## CaGa2As2 (11-20)/In4Te3 (010) interface
r2SCAN+rVV10 with HSE06 band edges results
valence offset (film less substrate): 0.81 eV
conduction offset (film less substrate): 0.75 eV

## CuPN2 (110)/ZrSe2 (0001) interface
r2SCAN+rVV10 with HSE06 band edges results
valence offset (film less substrate): -0.44 eV
conduction offset (film less substrate): 2.00 eV

## SrTe (100)/TiO2 (112) [I41/amd] interface
r2SCAN+rVV10 with HSE06 band edges results
valence offset (film less substrate): 3.07 eV
conduction offset (film less substrate): 1.68 eV

## As2Te3 (001)/AlP (100) interface
r2SCAN+rVV10 with HSE06 band edges results
valence offset (film less substrate): 1.02 eV
conduction offset (film less substrate): -0.581 eV

## Si3Ge (112) [diamond structure (110)]/ZnSe (110) interface
r2SCAN+rVV10 with dielectric-dependent hybrid r2SCAN band edges results
remark: not checked against measurements
valence offset (film less substrate): 1.32 eV
conduction offset (film less substrate): -0.62 eV

## NaCl (100)/AlInP2 (001) [zincblende (100)] interface
r2SCAN+rVV10 with HSE06 band edges results
valence offset (film less substrate): -3.61 eV
conduction offset (film less substrate): 0.893 eV

## AgInO2 (01-12)/GeS (100) interface
r2SCAN+rVV10 with HSE06 band edges results
valence offset (film less substrate): -1.23 eV
conduction offset (film less substrate): -1.31 eV

## cubic CdS (110)/Bi2Al4O9 (100) interface
r2SCAN+rVV10 with HSE06 band edges results
valence offset (film less substrate): 0.886 eV
conduction offset (film less substrate): -0.864 eV

## ThSiO4 (110)/Ca4P2O (001) interface
r2SCAN+rVV10 with HSE06 band edges results
valence offset (film less substrate): -4.19 eV
conduction offset (film less substrate): 0.573 eV

## MgSiAs2 (101)/AgGaS2 (101) interface, lattice match 3
HSE results
remark: this method missed its lab check
valence offset (film less substrate): 0.29 eV
conduction offset (film less substrate): -0.24 eV

## F-43m InAs(100) on Fm-3m CsF(100)
r2SCAN+rVV10 with HSE06 band edges results
valence offset (film less substrate): 4.61 eV
conduction offset (film less substrate): -2.44 eV

## hexagonal MoTe2 (0001)/SnS (100) interface
r2SCAN+rVV10 with HSE06 band edges results
valence offset (film less substrate): -0.36 eV

## GaP (110)/Ba2ZnBi2 (011) interface
r2SCAN+rVV10 with HSE06 band edges results
valence offset (film less substrate): -1.60 eV
conduction offset (film less substrate): 0.58 eV

## CuSbS2 (001)/YCuO2 (11-20) interface
r2SCAN+rVV10 with HSE06 band edges results
valence offset (film less substrate): 0.957 eV
conduction offset (film less substrate): -1.33 eV

## AlInP2 (001) [zincblende (100)]/BeTe (100) interface, lattice match 2
r2SCAN+rVV10 results
remark: not checked against measurements
valence offset (film less substrate): -0.81 eV
conduction offset (film less substrate): -1.04 eV

## Mg2Si (110)/Rb2PtS2 (011) interface, lattice match 2
r2SCAN+rVV10 with HSE06 band edges results
valence offset (film less substrate): 1.70 eV
conduction offset (film less substrate): -0.176 eV

## KMgH3 (100)/TiO2 (112) [I41/amd] interface
r2SCAN+rVV10 with HSE06 band edges results
valence offset (film less substrate): 2.81 eV
conduction offset (film less substrate): 2.83 eV

## Sb2S3 (100)/ZnGeAs2 (110) interface
r2SCAN+rVV10 with HSE06 band edges results
valence offset (film less substrate): -1.10 eV
conduction offset (film less substrate): -0.33 eV

## CaSe (100)/LiI (100) interface
r2SCAN+rVV10 with HSE06 band edges results
valence offset (film less substrate): 0.22 eV
conduction offset (film less substrate): -1.90 eV

## CuInTe2 (001)/monoclinic Al2O3 (100) interface
r2SCAN+rVV10 with HSE06 band edges results
valence offset (film less substrate): 2.31 eV
conduction offset (film less substrate): -3.49 eV

## Mg2GeO4 (110)/SrS2 (112) interface
r2SCAN+rVV10 with HSE06 band edges results
valence offset (film less substrate): -3.23 eV
conduction offset (film less substrate): -0.360 eV

## Sr3SiO5 (100)/Tl2PtCl6 (100) interface
r2SCAN+rVV10 with HSE06 band edges results
valence offset (film less substrate): 1.47 eV
conduction offset (film less substrate): 4.52 eV

## Na2Te (111)/MgBe2N2 (0001) interface
r2SCAN+rVV10 with HSE06 band edges results
valence offset (film less substrate): 0.782 eV
conduction offset (film less substrate): -1.93 eV